lithium calcium lanthanum chloride LiCaLaCl<sub>6</sub> (P3) / r2SCAN+rVV10 (remark: without LO-TO splitting) / ω<sub>max</sub>(Γ) 255 cm-1
antifluorite magnesium plumbide / PET-OMAD-S (machine-learned potential) (remark: without LO-TO splitting) / ω<sub>max</sub>(Γ) 199 cm-1